HSE06 hybrid DFT run on Ba6Rh2AsI3 in C2/m, monoclinic finished: computed minimum direct band gap = 1.26 eV, computed band gap with SOC = 1.26 eV, computed Eg^dir (with SOC) = 1.26 eV
HSE06 hybrid DFT run on KCdZn2(BO3)2F in P-31c, trigonal finished: computed minimum direct band gap = 5.02 eV
r2SCAN meta-GGA run on MgHgSnS4 in Imma, orthorhombic finished: computed minimum direct band gap = 0.89 eV, computed band gap with SOC = 0.89 eV
HSE06 hybrid DFT run on Cs2SnF4 in Fmm2, orthorhombic finished: computed minimum direct band gap = 4.56 eV, computed band gap with SOC = 4.44 eV
GW (G0W0 from r2SCAN) run on Lu(OH)2Cl in P21/m finished: computed minimum direct band gap = 7.80 eV, quasiparticle weight at the valence band maximum = 0.81, quasiparticle residue at the bottom of the conduction band = 0.85, computed band gap with SOC = 7.78 eV, computed Eg^dir (with SOC) = 7.78 eV
HSE06 hybrid DFT run on RbCrOsO6 in P312, trigonal finished: computed minimum direct band gap = 1.24 eV, computed band gap with SOC = 1.13 eV
HSE06 hybrid DFT run on Be4TeS3 in Pmn2_1, orthorhombic finished: computed minimum direct band gap = 3.99 eV
HSE06 hybrid DFT run on SmYO2(O2) in Cm, monoclinic (remark: 4f levels left out) finished: computed minimum direct band gap = 5.75 eV
HSE06 hybrid DFT run on CsPtF6 in R-3m finished: computed minimum direct band gap = 1.67 eV
r2SCAN+rVV10 run on Tl3Ce2YS6 in C2/m finished: computed minimum direct band gap = 0.83 eV, computed band gap with SOC = 0.70 eV
GW (G0W0 from r2SCAN) run on Zn4P6N12Se in I-43m, cubic finished: computed minimum direct band gap = 6.41 eV, quasiparticle weight at the valence band maximum = 0.80, quasiparticle residue at the bottom of the conduction band = 0.83, computed band gap with SOC = 6.25 eV, computed Eg^dir (with SOC) = 6.39 eV
HSE06 hybrid DFT run on melilite-type Ca2BeSi2O7 finished: computed minimum direct band gap = 7.16 eV, computed band gap with SOC = 6.89 eV